Simulation summary

Within r²SCAN, K3Sc2US6 (C2/m) is found to have a hole mass along the b-axis of 9.6 m_0 and a hole effective mass along the a axis of 13 m_0.

Within r2SCAN with HSE06 band edges, largely disordered TlZn on an amorphous ZrO₂ substrate, with 2 O/nm² at the interface (remark: a learned potential made the glass; doubtful) is found to have a Schottky barrier height for holes of 3.441 eV.

HgGeSe (Pmmn, no. 59) was studied in GGA-PBEsol (remark: doubtful), where its crystal density equals 7.954 g/cm^3 and its c-axis lattice parameter equals 7.142 Å.

Within r2SCAN+rVV10, C₃₁H₁₆BF₁₃N₂ (P1, no. 1) is found to have a mean Bader basin volume V_Bader of C of 9.4 Å^3, a mean Bader basin volume V_Bader of H of 6.3 Å^3, a mean Bader basin volume V_Bader of B of 1.2 Å^3, a mean Bader basin volume V_Bader of N of 12.3 Å^3 and a mean Bader basin volume V_Bader of F of 15.5 Å^3.

Within r2SCAN+U, CaLaFeCrO₆ (Pc, no. 7) is found to have a net magnetic moment μ of 0.00 μB/atom.

Within r2SCAN+U, GaVO₃ (C2/c, no. 15) is found to have an enthalpy of formation of -2.36 eV/atom.

Within r²SCAN, MgPd2Bi (Fm-3m) (remark: metallic, and in good metals electrons carry most of the heat) is found to have a ratio of bulk modulus to shear modulus of 4.56, a longitudinal acoustic velocity of 3.64 km s⁻¹, a shear sound velocity of 1.50 km s⁻¹, a mean acoustic wave velocity of 1.70 km s⁻¹, a ΘD of 192 K and a theoretical minimum κL of 0.53 W/(m·K).

Within r²SCAN, SrPtGa₃ (Cmcm, no. 63) is found to have a first-neighbor distance r(Pt–Ga) of 2.49 Å and a first-neighbor distance r(Sr–Ga) of 3.23 Å.

Within r²SCAN, TiMnSi (Pnma, no. 62) is found to have a d(log moment)/d(log volume) of 1.52 and a bulk modulus under hydrostatic loading of 129 GPa.

Pnma GdAlO3(100) on P4/nmm Ba2OTe(001) was studied in r2SCAN+rVV10 with HSE06 band edges (remark: 4f levels left out), where its valence band offset Ev(GdAlO₃) − Ev(Ba₂OTe) equals -2.57 eV and its conduction band offset Ec(GdAlO₃) − Ec(Ba₂OTe) equals 1.85 eV.

Within r²SCAN, SrZn₂WN₄ (I4̄2m, no. 121) is found to have a bulk modulus K of 118 GPa.

Within r²SCAN, Zr₂PdZn₃ (Fmmm, no. 69) is found to have a bulk modulus K of 119 GPa.

Within r2SCAN+rVV10, Sr₄Te₃Se (P2/c, no. 13) is found to have a m*_DOS (electrons) of 0.89 m_0, a NC (300 K) of 2.1e+19 cm⁻³, an energy of the next conduction band above the lowest one of 0.00 eV, an effective mass (holes) of 0.72 m_0, an effective hole mass for density of states calculations of 0.86 m_0 and an effective valence band density of states (300 K) of 2e+19 cm⁻³.

Within r2SCAN+rVV10, VSe₃ (P2₁/m, no. 11) (600 K) is found to have a median mean free path Λ of thermal energy carriers of 16 nm, a median group speed of heat-conducting phonon modes of 1.9 km s⁻¹ and a median relaxation time τ of the heat carriers of 6.6 ps.

Within r2SCAN+rVV10, Sn₁₅.₁In₈.₅Zn₈.₅Al₆.₆O₆₁.₃ glass (remark: a learned potential made the glass) is found to have a harmonic specific heat at 500 K of 0.495 kJ/(kg K) and a harmonic specific heat at 600 K of 0.512 kJ/(kg K).

Within DFT-LDA, Te substituting for As in Li4BaAs2 (R-3m) (1 in 14) (remark: doubtful: it includes the strain energy of another functional's geometry) is found to have a substitution energy of -0.41 eV.

Within r2SCAN+D3(BJ), hexagonal Sb₂Te (P3̄m1, no. 164) (biaxial ε∥ = +1%, (0001) plane) is found to have a lattice strain Δd/d0 of the (0001) planes of -1.323 %.

Within r2SCAN with HSE06 band edges, F vacancy in YSnF7 (P21/c) (site 4e at 0.48 0.23 0.36) is found to have a zero-phonon line for hole capture in charge state 0 of 5.07 eV, a relaxation energy for hole capture in charge state 0 of 2.59 eV, a mean energy of the phonons coupled to hole capture by a centre of charge 0 of 46 meV, a classical barrier ΔEb for non-radiative hole capture in the 0 charge state of 0.60 eV, a luminescence band maximum for radiative capture of a hole by the defect with charge 0 of 2.48 eV and a photoluminescence linewidth at 300 K for recombination of a valence-band hole with the defect in charge state 0 of 0.96 eV.

Within r²SCAN, KCu2VS4 (Ama2) is found to have a static dielectric constant κ of 10.5.

Within PET-OMat-S+D3(BJ) (machine-learned potential), ZrTiS₆ (Pm, no. 6) (+1.8% shear deformation between [010] and [001]) (remark: without LO-TO splitting) is found to have a highest Γ-point phonon frequency of 550 cm⁻¹.

A neutral Se vacancy (next to 2 Sn and 1 Ti) in a sheet of TiSnS3Se (36-atom cell) was studied in HSE12s (remark: doubtful), where its CBM depth below vacuum equals 5.24 eV.

Within HSE, Cs3Al2As3 (P21/m) is found to have a computed direct gap Eg^dir of 1.84 eV and a computed band gap including spin-orbit coupling of 1.83 eV.

Within HSE, the In_{Hg} defect in FrLiHgS₂ (I4̄m2, no. 119) (with 20% indium) is found to have a computed HOMO-LUMO gap of 0.000 eV.

Mg2Ir3P (R-3m) was studied in r²SCAN, where its bare Drude plasma energy equals 3.39 eV, its lowest of the three principal unscreened plasma energies equals 2.83 eV, its energy of the lowest-lying plasmon equals 21.57 eV, its localised surface plasmon Q factor (−ε1/ε2) for 633 nm light equals 0.13, its solar absorptance αs (opaque) equals 39 % and its light transmittance τv of a 10 nm layer equals 19 %.